First-principles data

HgAg2SiTe2Se2(100) slab (C2, No. 5); r2SCAN+rVV10; surface semi-local DFT electron affinity (EA): 4.30 eV; depth of the valence band maximum below the vacuum level in semilocal DFT: 4.90 eV
Ca3Ga2N4 (C2/c), (101) surface; r2SCAN+rVV10 (remark: about 1.2 eV less on a face of like energy); surface semi-local DFT electron affinity (EA): 0.69 eV; depth of the valence band maximum below the vacuum level in semilocal DFT: 3.25 eV
TaBa2N3(010) slab (C2/c, No. 15); r2SCAN+rVV10; surface semi-local DFT electron affinity (EA): 0.07 eV; depth of the valence band maximum below the vacuum level in semilocal DFT: 2.37 eV
CrLi4O5(20-1) slab (C2/c, No. 15); r2SCAN+rVV10 (remark: about 1.1 eV less on a face of like energy); surface semi-local DFT electron affinity (EA): 5.03 eV; depth of the valence band maximum below the vacuum level in semilocal DFT: 6.49 eV